Calculated properties

| compound | symmetry | theory | remark | result |
|---|---|---|---|---|
| CuSnO2 | P4mm | PBE+D3(BJ) | - | volume of the conventional unit cell (Z = 1) 60.73 Å³; volume per atom 15.18 Å³ |
| ScAlN2 | R3m | DFT-LDA | - | unit cell volume (hexagonal axes) 144.4 Å³; number of formula units Z 3 |
| ordered Na0.5K0.5NbO3 | R3 | DFT (PBEsol) | - | cell volume (hexagonal axes, 30 atoms) 377.2 Å³ |
| cubic CdO2 | Pa-3 | r2SCAN+rVV10 | - | unit cell volume 148.2 Å³; number of atoms in the cell 12 |
| LiVF4 | I41/a | DFT (PBEsol) | - | cell volume 227.5 Å³; number of formula units Z 4 |
| Sr2Pd2Ag | Immm | HSE03 | - | unit cell volume (10 atoms) 249.9 Å³; volume per atom 24.99 Å³ |
| NaGdTe2 | R-3m | r2SCAN meta-GGA | - | conventional cell volume (hexagonal axes, Z = 3) 387.5 Å³ |
| Zr2VNiGe2 | P-4m2 | r2SCAN meta-GGA | doubtful | cell volume (Z = 1) 99.09 Å³ |
| pyrite-type nickel diselenide | Pa-3 | DFT (PBE) | - | unit-cell volume (12 atoms) 209.6 Å³; volume per atom 17.47 Å³ |
| Y3ScO6 | Ia-3 | r2SCAN meta-GGA | - | unit-cell volume 1132 Å³; number of formula units Z 8; volume per atom 14.15 Å³ |
| ordered Ga0.125Al0.875Sb0.875As0.125 | Pmm2 | SevenNet-l3i5 (machine-learned potential) | - | unit cell volume (16 atoms) 471.7 Å³ |
| HgGa4As4S | R3m | HSE06 hybrid DFT | - | unit cell volume (hexagonal axes) 701.7 Å³; number of atoms in the cell 30 |